{"formula": "tetragonal Al2S3", "sg": "I4_1/amd", "case": "Tm-for-Al substitution, site 16h at 0 0.02 0.67, in the growth that favours it most", "xc": "r2SCAN with HSE06 band edges", "formation energy with Fermi level in mid gap [eV]": 0.81}
{"formula": "monoclinic GeSeS", "sg": "P2_1/c", "case": "H interstitial, in the growth that favours it most", "xc": "r2SCAN+rVV10 with HSE06 band edges", "remark": "further charges may be stable", "formation energy with Fermi level in mid gap [eV]": 1.35}